Simulation summary

[r2SCAN] tetragonal ZrCo4Ge6 (zirconium cobalt germanide) (space group I-42m): formation energy = -0.18 eV atom⁻¹
[HSE06] orthorhombic La3TiAl2O9 (lanthanum titanium aluminum oxide) (space group Cmmm), neutral Al vacancy, 30-atom cell, from the pure elements (remark: doubtful: it includes the strain energy of another functional's geometry): formation enthalpy = 5.84 eV
[r2SCAN] tetragonal Sr2MnPt4Si3 (strontium manganese platinum silicide) (space group P-4m2): plasma frequency ωp = 3.23 eV, √⟨v_F²⟩ = 4.52 ×10⁵ m/s, product of resistivity and mean free path = 23.2 ×10⁻¹⁶ Ω m², lowest free-carrier plasma energy = 1.21 eV, maximum plasma frequency = 3.87 eV, resistivity–mean free path product along the best axis = 16.6 ×10⁻¹⁶ Ω m²
[r2SCAN] orthorhombic RbTlF2 (rubidium thallium fluoride) (space group Pmc2_1): number of electrons in occupied 4p states per Rb atom = 5.9, occupied Rb 4p band center relative to the valence band maximum = -9.32 eV, number of electrons in occupied 6s states per Tl atom = 1.8, occupied Tl 6s band center relative to the valence band maximum = -3.04 eV, number of electrons in occupied 6p states per Tl atom = 0.6, occupied Tl 6p band center relative to the valence band maximum = -2.92 eV
[r2SCAN + spin-orbit coupling] rhombohedral Sb2Se3, negative charge carriers (e⁻) (remark: The undoped crystal's own electrons and holes change the coefficient by 10 μV/K or more up to 10¹⁸ per cm³ at 300 K, up to 10¹⁹ at 600 K and up to 10¹⁹ at 900 K, and the second set's often at heavier doping and lower temperature too. Those values, of which some even have their sign reversed, hang on the gap, and on giving electrons and holes the same relaxation time. r2SCAN usually makes a gap too narrow. HSE06 gives these bands a gap of 0.19 eV): largest ratio of power factor to scattering time at room temperature = 2.8 ×10¹⁰ W/(m K² s)
[r2SCAN] marcasite FeS2 (space group Pnnm): a-axis hole effective mass = 0.57 mₑ, mh* (∥ b) = 1.6 mₑ, mh* (∥ c) = 2.2 mₑ
[PBEsol+DMFT] cubic intermetallic TiMnCo4 (space group F-43m): largest screened d-shell local moment in the paramagnetic phase = 3.660 Bohr magnetons, maximum short-time (τ = 0) d-shell moment = 3.796 Bohr magnetons
[r2SCAN with HSE06 band edges] gamma-WO3, F at the O position, site 4e at 0.02 0.24 0.74, in the growth that favours it most (remark: further charges may be stable): formation energy E_f of the defect with charge +1 for a Fermi level at the top of the valence band = -2.84 eV
[PBEsol] cubic Hf3Si (hafnium silicide) (space group Pm-3n), Sc at the Hf position, 1 in 24: ΔE_sub = -0.06 eV
[r2SCAN] orthorhombic Ba2MoO5 (barium molybdenum oxide) (space group Pna2_1): powder SHG coefficient = 1.26 pm/V, maximum second-order NLO coefficient d for co-polarized fundamental and SH waves = 2.11 pm/V, Miller's rule coefficient Δ = 0.035 pm/V
[r2SCAN] orthorhombic Y3B (yttrium boride) (space group Cmcm): formation energy = -0.22 eV atom⁻¹
[PBEsol] orthorhombic intermetallic Ba2CdBi2 (space group Cmc2_1): bulk modulus K = 29 GPa
[r2SCAN] tetragonal BaPdSn2Si (barium palladium tin silicide) (space group I4mm): bulk modulus K = 69 GPa
[r2SCAN] MgAs2O4 (space group P42/mbc), at 300 K: median group velocity of heat-carrying phonons along the direction of highest thermal conductivity = 2.7 km/s, median lifetime of phonons carrying heat along the best-conducting direction = 17 ps
[HSE06] antifluorite Be2C, (110) surface, Be2C termination above Be2C, from the bulk band edges: surface ionisation energy = 4.99 eV
[PBEsol] cubic intermetallic MgTiCuZn (space group F-43m): lowest zone-center optical phonon frequency (negative if imaginary) = 128.5 cm⁻¹